Computed values

DFT-r2SCAN predicts that a neutral O monovacancy in Mg$_{15}$O$_{16}$Zn (space group P4/mmm) (Wyckoff position 4k (0.25, 0.25, 0.5), O-rich limit) has an energy of formation with atoms fixed at their unrelaxed positions of 6.90 eV and a change in total magnetization of 0.0 Bohr magnetons.
r2SCAN+rVV10 predicts that a neutral Zn vacancy in ZnSiSb2 (space group I-42d) (Zn-rich) has an energy of formation with atoms fixed at their unrelaxed positions of 1.96 eV and a change in total magnetization of 0.0 Bohr magnetons.
DFT-r2SCAN predicts that a neutral O monovacancy in Ga$_{3}$O$_{14}$SbSi$_{2}$Sr$_{3}$ (space group P321) (6g position, fractional coordinates 0.09, 0.22, 0.77, O-rich chemical potential) has an energy of formation with atoms fixed at their unrelaxed positions of 4.89 eV and a change in total magnetization of 0.0 Bohr magnetons.